Simulation summary

1. ZnWO4 (010) (wolframite structure)/Tl (0001) interface: r2SCAN+rVV10 (remark: this method failed a lab check: a work of adhesion's change between two substrates) interfacial work of separation 0.49 J/m², W_adh (upper limit 2 × metal surface energy) 0.49 J/m², contact angle (CA) 88 °
2. sphalerite ZnSe, holes: r2SCAN with spin–orbit coupling thermoelectric power at 300 K and a carrier density of 1e+18 cm⁻³ 499 uV/K, thermoelectric power at 300 K and a carrier density of 1e+19 cm⁻³ 304 uV/K, thermoelectric power at 300 K and a carrier density of 1e+20 cm⁻³ 132 uV/K, thermoelectric power at 300 K and a carrier density of 1e+21 cm⁻³ 46 uV/K
3. BaIrIn4 (space group Pmma), holes: r2SCAN with spin–orbit coupling (remark: The undoped crystal's own electrons and holes change the coefficient by 10 μV/K or more up to 10²⁰ per cm³ at 300 K, up to 10²¹ at 600 K and up to 10²¹ at 900 K, and the second set's often at heavier doping and lower temperature too. Those values hang on the overlap, and on giving electrons and holes the same relaxation time. HSE06 gives these bands no gap) peak thermoelectric power factor per relaxation time at 300 K 1.1 ×10¹⁰ W/(m K² s), peak thermoelectric power factor per relaxation time at 600 K 3.4 ×10¹⁰ W/(m K² s), peak thermoelectric power factor per relaxation time at 900 K 4.9 ×10¹⁰ W/(m K² s)
4. Pd2AuO4 (space group I41/a, tetragonal): r2SCAN Pd 4d PDOS per atom integrated over occupied states 8.3, mean energy of the filled palladium 4d states measured from the Fermi level -3.04 eV, Au 5d PDOS per atom integrated over occupied states 8.8, mean energy of the filled gold 5d states measured from the Fermi level -3.94 eV, O 2p PDOS per atom integrated over occupied states 4.9, mean energy of the filled oxygen 2p states measured from the Fermi level -3.88 eV